First-principles data

tetragonal Fe2Rh (space group P4/mmm) | DFT (r2SCAN) | energy above hull 3 meV/atom | cohesive energy 5.12 eV/atom | states at Fermi level 0.31 per eV per atom | unenhanced Sommerfeld coefficient 2.22 mJ/(mol K²) | density 9.25 g/cm³
orthorhombic Ti5TaNb6 (space group Cmmm) | DFT (r2SCAN) | energy above hull 77 meV/atom | cohesive energy 5.76 eV/atom | states at Fermi level 1.31 per eV per atom | unenhanced Sommerfeld coefficient 37.0 mJ/(mol K²) | density 7.61 g/cm³ | formation energy with spin-orbit coupling 0.074 eV/atom
hexagonal MgPt2Zn3 (space group P6/mmm) | DFT (r2SCAN) | energy above hull 56 meV/atom | cohesive energy 3.46 eV/atom | states at Fermi level 0.33 per eV per atom | unenhanced Sommerfeld coefficient 4.68 mJ/(mol K²) | density 10.17 g/cm³ | formation energy with spin-orbit coupling -0.520 eV/atom
monoclinic BaSrBi4 (space group Pm) | r²SCAN+rVV10 | energy above hull 3 meV/atom | cohesive energy 3.16 eV/atom | states at Fermi level 0.17 per eV per atom | unenhanced Sommerfeld coefficient 2.46 mJ/(mol K²) | density 8.23 g/cm³ | formation energy with spin-orbit coupling -0.769 eV/atom